Ge6MnSe8 (space group R-3, #148) was studied in r2SCAN+rVV10, where its net moment μ_net of the free-standing layer equals 3 μB per formula unit, its single-layer thickness (outermost atoms, center to center) equals 2.82 Å, its lattice strain on going from bulk to free-standing monolayer equals -0.4 %, its basal spacing of the crystal equals 5.18 Å and its min. interlayer contact length equals 3.55 Å.